| formula | space group | theory | remark | result |
|---|---|---|---|---|
| Ti13Fe3 | Amm2 | PBEsol+DMFT | doubtful: the cells may differ in a second way, such as a distortion that only some of them made, so their differences needn't come from the stated change | electronic specific heat coefficient 48.56 mJ/(mol K²) |
| Au10In3 with 1 of 6 In atoms replaced by Pb | - | DFT-r2SCAN | - | volume change relative to the constituent elements -4.76 %; ΔH_f -0.105 eV/atom; energy above the convex hull of competing phases 0.012 eV/atom |
| orthorhombic Ta14NbSn | Cmmm, #65 | DFT-r2SCAN | - | energy above the convex hull 44 meV per atom; E_coh per atom 7.58 eV/atom; density of states at the Fermi level 1.12 per eV per atom; γ_band 42.1 mJ/(mol K²); density 15.65 g/cm^3; formation energy with SOC -0.019 eV/atom |
| La12Co6Ga | Im-3 | r2SCAN+DMFT at 600 K with a fixed double counting | - | percentage of magnetic-ion-derived states at the poorer edge of the DMFT gap E_g, reported as 0 if E_g is zero or set by a wide band 0.00 %; electronic heat capacity coefficient by DMFT 40.3 mJ/(mol K²) |